Simulation summary

We ran r²SCAN+D3(BJ) on magnesium zinc nitride (MgZn₂N₂) (P3̄m1) and found that its unit cell volume (5 atoms) is 53.45 Å³.
We ran r²SCAN on LiAlSi2N4 (I-4) and found that its unit cell volume is 153.8 Å³ and its number of formula units Z is 2.
When BaLa₂O₂N (P3̄m1) is calculated with r²SCAN+rVV10, the unit cell volume (6 atoms) is 111.1 Å³.
When InGa2P3 (Imm2) is calculated with GGA-PBE, the unit cell volume (Z = 2) is 272.9 Å³.
When dicobalt silicide (P6₃/mmc) is calculated with GGA-PBEsol, the unit cell volume (6 atoms) is 61.85 Å³.
We ran MACE-MPA-0+D3(BJ) (machine-learned potential) on MgSc₃In₃HfO₁₂ (C2) and found that its unit cell volume is 581.2 Å³, its number of formula units Z is 2 and its volume per atom is 14.53 Å³.
We ran r²SCAN on Li2NbAs2 (P-3m1) and found that its unit cell volume is 86.20 Å³ and its number of formula units Z is 1.
When magnesium monoxide (R3̄m) is calculated with GGA-PBE, the unit cell volume (hexagonal axes, 48 atoms) is 463.5 Å³.
When Mo4GaSe8 (F-43m) is calculated with GGA-PBE, the unit cell volume is 1089 Å³ and the number of formula units Z is 4.
When β-InSe (P63/mmc) is calculated with r²SCAN+rVV10, the unit cell volume is 236.6 Å³ and the number of formula units Z is 4.
We ran r²SCAN on Ti4GaAlN2 (P-6m2) and found that its unit cell volume is 104.1 Å³ and its number of formula units Z is 1.
We ran GAM on scandium hafnium nitride (ScHfN₂) (R3̄m) and found that its unit cell volume (hexagonal axes) is 140.2 Å³ and its number of formula units Z is 3.